First-principles data

## SnZrSrBaO₆ [P4/mmm]
MACE-MPA-0 (machine-learned potential) results
unit cell volume (Z = 2): 294.1 Å³
volume per atom: 14.71 Å³

## ErSCl [Pmmn]
r2SCAN+rVV10 results
cell volume V: 154.3 Å³
number of atoms in the cell: 6

## AlIn₂P₃ [Cc]
PBEsol results
volume of the unit cell: 564.4 Å³
number of atoms in the cell: 24

## AlCu₂Si₂ [P3̄m1]
PBEsol results
unit cell volume (Z = 1): 72.33 Å³